Calculated properties

Compound	Symmetry	Functional	Result
TaAgCu4	F-43m, No. 216	r2SCAN-L	calculated energy gap 0.00 eV
monoclinic calcium gallate	-	r2SCAN	√⟨u²⟩ per Cartesian component for Ca at 0 K 0.051 Å; √⟨u²⟩ per Cartesian component for Ga at 0 K 0.038 Å; √⟨u²⟩ per Cartesian component for O at 0 K 0.060 Å
Ti4NiBi2	I4/mcm, No. 140	r2SCAN	electron occupation of the 6p subshell per bismuth atom 3.8; occupied Bi 6p band centre relative to E_F -3.06 eV
Si6GeSn5	P3m1, No. 156	PET-MAD-S 1.6 (machine-learned potential)	min. optical phonon freq. at Γ (imag. as negative) 33.71 cm-1